Crystal, Method, Remark, Hole barrier from the lower sheet into the upper [eV]
tin diselenide/MoSi2N4 heterobilayer, r2SCAN+rVV10 with HSE06 band edges, this method failed a lab check: barrier for holes, 0.506
ZnPS3/gallium(II) sulfide heterobilayer, r2SCAN+rVV10 with HSE06 band edges, this method failed a lab check: barrier for holes, -0.081
zirconium diselenide/tungsten diselenide heterobilayer, r2SCAN+rVV10 with HSE06 band edges, this method failed a lab check: barrier for holes, 0.710
WSi2N4 on PtSTe, r2SCAN+rVV10 with HSE06 band edges, this method failed a lab check: barrier for holes, 0.793
HfSeS/ZrSSe heterobilayer, r2SCAN+rVV10 with HSE06 band edges, this method failed a lab check: barrier for holes, -0.182
zirconium diselenide/W0.25Mo0.75S2 heterobilayer, r2SCAN+rVV10 with HSE06 band edges, this method failed a lab check: barrier for holes, -0.172
MoS2 on WSeTe, r2SCAN+rVV10 with HSE06 band edges, this method failed a lab check: barrier for holes, 1.497
molybdenum ditelluride/zirconium trisulfide heterobilayer, r2SCAN+rVV10 with HSE06 band edges, this method failed a lab check: barrier for holes, -1.502
tungsten disulfide/antimony telluride heterobilayer, r2SCAN+rVV10 with HSE06 band edges, this method failed a lab check: barrier for holes, 0.650
zirconium nitride chloride/germanium selenide heterobilayer, r2SCAN+rVV10 with HSE06 band edges, "unreliable, as it has next to no gap; this method failed a lab check: barrier for holes", 2.421
CdPSe3/platinum diselenide heterobilayer, r2SCAN+rVV10 with HSE06 band edges, this method failed a lab check: barrier for holes, 0.429
BiOI on HfNCl, r2SCAN+rVV10 with HSE06 band edges, this method failed a lab check: barrier for holes, -0.698
SrFI on MoS2, r2SCAN+rVV10 with HSE06 band edges, this method failed a lab check: barrier for holes, 0.957
GaS on PdS2, r2SCAN+rVV10 with HSE06 band edges, this method failed a lab check: barrier for holes, 0.649
WTeSe on GaS, r2SCAN+rVV10 with HSE06 band edges, this method failed a lab check: barrier for holes, -1.43
PtSTe/W0.25Mo0.75S2 heterobilayer, r2SCAN+rVV10 with HSE06 band edges, this method failed a lab check: barrier for holes, -1.09